{"formula": "hexagonal Fe3Sn intermetallic", "sg": "P63/mmc", "xc": "OFR2", "unit cell volume (Z = 2) [Å³]": 108.5, "volume per atom [Å³]": 13.56}
{"formula": "rhombohedral CaCN2 (calcium carbodiimide)", "sg": "R-3m", "xc": "SevenNet-0 (machine-learned potential)", "volume of the unit cell (hexagonal axes, Z = 3) [Å³]": 178.3}